Computed values

Within r²SCAN+U+rVV10, KNpVCl₆ (P3̄1c, #163) is found to have a magnetic moment of 0.00 μB per formula unit.
Within r²SCAN+rVV10, MnIn₁₇Ga₁₈As₃₅S (Pm, #6) is found to have a magnetic moment of 0.00 μB per formula unit.